| Formula | Space group | Method | Result |
|---|---|---|---|
| potassium tantalum selenide (KTaSe3) | P63mc | GGA-PBE | unit-cell volume (Z = 2) 293.7 Å³; volume per atom 29.37 Å³ |
| cobalt zinc phosphide (CoZn6P4) | P-43m | r²SCAN | unit-cell volume (Z = 1) 181.6 Å³ |
| ordered HfS1.6Se0.4 | P-3m1 | PET-OMat-S+D3(BJ) (machine-learned potential) | unit-cell volume 330.6 Å³; number of atoms in the cell 15; volume per atom 22.04 Å³ |
| lithium beryllium fluoride (LiBeF3) | R3c | r2SCAN+rVV10 | unit-cell volume (hexagonal axes) 1116 Å³; number of atoms in the cell 90 |
| chromium lead sulfide (CrPbS2) | R-3m | HSE12s | unit-cell volume (hexagonal axes) 264.4 Å³; number of formula units Z 3 |
| titanium vanadium tungsten nitride (TiVW2N2) | C2221 | r²SCAN | unit-cell volume 276.6 Å³; number of formula units Z 4 |
| PbCu2WO6 | Pbca | r2SCAN+U | unit-cell volume (Z = 8) 1126 Å³ |
| magnesium gold oxide (MgAu2O4) | I41/a | r2SCAN+rVV10 | unit-cell volume (Z = 4) 325.9 Å³; volume per atom 11.64 Å³ |